formula; space group; functional; result
tetragonal Ag3AlLiMg; I4/mmm; DFT-r2SCAN; "volume of the unit cell 393.1 Å³; number of formula units Z 4"
EuMn2O5; Pbam; r²SCAN+U; volume of the conventional unit cell (Z = 4) 363.5 Å³
Sc2CrS4; I41/amd; DFT-r2SCAN; "unit cell volume 576.8 Å³; number of atoms in the cell 28"
monoclinic ordered Si0.5Ge0.25Sn0.25; Cm; MACE-MPA-0 (machine-learned potential); "cell volume V 588.8 Å³; number of atoms in the cell 24"
zinc-blende CdO; -; DFT-r2SCAN; cell volume V (8 atoms) 132.1 Å³
tetragonal CN2NbTi2; I4/mmm; PET-MAD-S 1.6 (machine-learned potential); unit cell volume (Z = 2) 122.3 Å³
tetragonal Ge3MoNb4; I4/mcm; DFT-r2SCAN; "cell volume V 521.6 Å³; number of formula units Z 4"
trigonal Ge4Ir; P3121; DFT-PBEsol; volume of the conventional unit cell (Z = 3) 259.2 Å³
rhombohedral Ir3S2Te6; R-3; DFT-r2SCAN; unit cell volume (hexagonal axes, Z = 3) 747.1 Å³
Ga5P4As; R3m; SevenNet-0 (machine-learned potential); "volume of the conventional unit cell (hexagonal axes) 641.2 Å³; number of atoms in the cell 30; volume per atom 21.37 Å³"
monoclinic Fe2O8OsRe; P21/m; PBE+U; "unit cell volume 263.0 Å³; number of formula units Z 2"
tetragonal Se2Zr; P42/nmc; DFT-PBE; "unit cell volume (6 atoms) 145.1 Å³; volume per atom 24.19 Å³"
cubic AgRu; Pm-3m; DFT-PBEsol; "volume of the unit cell 29.84 Å³; number of formula units Z 1"
orthorhombic AlCu4In5Ni4; Amm2; PET-OMat-S (machine-learned potential); "conventional cell volume 420.2 Å³; number of formula units Z 2"
C24H26Cl2CoN4O16; P-1; r²SCAN+rVV10; "cell volume 693.5 Å³; number of formula units Z 1"
trigonal CuScSe2; P3m1; PET-OMat-S (machine-learned potential); "unit-cell volume 85.04 Å³; number of atoms in the cell 4"